Computed values

compound, space group, functional, remark, result
KMoOCl4, #14, HSE06 hybrid DFT, -, maximum absolute local magnetic moment on Mo (atomic-sphere integration) 0.39 μ_B
C10H18CuN6S2, #2, HSE06 hybrid DFT, -, maximum absolute local magnetic moment on Cu (atomic-sphere integration) 0.58 μ_B
Ba3AgNb2O9, #12, HSE06 hybrid DFT, -, maximum absolute local magnetic moment on Ag (atomic-sphere integration) 0.54 μ_B; maximum absolute local magnetic moment on O (atomic-sphere integration) 0.10 μ_B
Na3SmMn3O3(AsO4)3, #176, HSE06 hybrid DFT, 4f moments left out, maximum absolute local magnetic moment on Mn (atomic-sphere integration) 3.33 μ_B
Li2FeOsO6, #146, HSE06 hybrid DFT, -, maximum absolute local magnetic moment on Fe (atomic-sphere integration) 3.92 μ_B; maximum absolute local magnetic moment on Os (atomic-sphere integration) 0.43 μ_B; maximum absolute local magnetic moment on O (atomic-sphere integration) 0.11 μ_B
RbNa2(O2)2, #1, HSE06 hybrid DFT, -, maximum absolute local magnetic moment on O (atomic-sphere integration) 0.26 μ_B
K5UBr8, #82, HSE06 hybrid DFT, -, maximum absolute local magnetic moment on U (atomic-sphere integration) 2.82 μ_B
ZnGaVO4, C2/m, HSE06 hybrid DFT, -, maximum absolute local magnetic moment on V (atomic-sphere integration) 1.55 μ_B